Calculated properties

formula & space group & method & result \\
\hline
YMg$_{2}$Fe$_{9}$ & R-3m & r2SCAN & unit-cell volume (hexagonal axes) 528.1 Å³; number of atoms in the cell 36; volume per atom 14.67 Å³ \\
Bi2MgS4 & Fd-3m & r2SCAN+rVV10 & unit-cell volume (56 atoms) 1448 Å³; volume per atom 25.85 Å³ \\
ZrTi3Si2Ge2 & Pmm2 & WC & unit-cell volume 128.0 Å³; number of atoms in the cell 8; volume per atom 16.00 Å³ \\
Bi$_{6}$MoO$_{12}$ & R-3 & r2SCAN & unit-cell volume (hexagonal axes) 877.2 Å³; number of atoms in the cell 57 \\
BaSrCa$_{2}$O$_{2}$S$_{2}$ & P3m1 & r2SCAN+D3(BJ) & unit-cell volume 194.3 Å³; number of formula units Z 1; volume per atom 24.29 Å³ \\
Sr$_{3}$Au$_{3}$Sn$_{2}$ & Cmcm & r2SCAN & unit-cell volume 886.7 Å³; number of atoms in the cell 32; volume per atom 27.71 Å³ \\
C$_{7}$H$_{7}$NS$_{4}$W & P-1 & r2SCAN+rVV10 & unit-cell volume 511.2 Å³; number of formula units Z 2 \\
La$_{3}$Zn$_{2}$N$_{3}$P$_{2}$ & I4/mmm & PBEsol & unit-cell volume (Z = 2) 331.2 Å³ \\
titanium monoselenide & Pm-3m & r2SCAN & unit-cell volume 32.70 Å³; number of atoms in the cell 2; volume per atom 16.35 Å³ \\
HZO & P-4m2 & PBE & unit-cell volume (6 atoms) 68.31 Å³ \\
Sn$_{2}$SiSF$_{6}$ & P1 & r2SCAN+rVV10 & unit-cell volume 164.1 Å³; number of atoms in the cell 10; volume per atom 16.41 Å³ \\
Mg$_{5}$WRh$_{6}$ & Immm & r2SCAN & unit-cell volume (24 atoms) 354.2 Å³ \\